| formula | symmetry | case | functional | remark | surface energy [J/m²] |
|---|---|---|---|---|---|
| FeNiSi | Pnma | (210) surface | r²SCAN | - | 1.90 |
| MoZrHf₁₄O₃₂ (001) surface | No. 1 | - | r²SCAN | - | 1.58 |
| ZnTi₈ (100) surface | No. 139 | 8.6-Å-thick slab | r²SCAN | - | 2.20 |
| AlZnBa₆ (101) surface | No. 139 | terminated by half a plane of Zn, with Ba beneath | r²SCAN | - | 0.40 |
| Zn₉Pt₂La (110) surface | No. 141 | - | r²SCAN | - | 1.15 |
| Y2S | P4/nmm | (101) surface | r²SCAN | - | 1.12 |
| SnNi₃ (001) surface | No. 59 | Sn-terminated, with Ni beneath | r²SCAN | - | 1.44 |
| NbCuO₃ (111̄) surface | No. 12 | - | r2SCAN+rVV10 | - | 0.89 |
| Ni₂MgCa₂ (100) surface | No. 71 | 6.2-Å-thick slab | vdW-DF-cx | doubtful: it includes the strain energy of another functional's geometry | 1.12 |
| Pd₂RhMg₃ (100) surface | No. 123 | terminated by half a plane of Mg, with RhPd₂ beneath | r²SCAN | - | 1.73 |
| WSTe (001) surface | No. 216 | 5.1-Å-thick slab | r²SCAN | - | 0.49 |
| ZnHg₂Te₃ (100) surface | No. 119 | 6.7-Å-thick slab | r2SCAN+D3(BJ) | - | 0.33 |